Formula	Symmetry	Case	Theory	Binding energy of one added H atom [eV]	Volume that one added H atom takes up [Å³]	Change of the cell's net moment with one H atom added [μB]
B4HfV	Immm, No. 71	hydrogen interstitial defect (H_i)	DFT-r2SCAN	-1.69	2.5	0.36
zinc-blende CdS	-	hydrogen interstitial defect (H_i)	DFT-r2SCAN	-1.85	20.7	0.00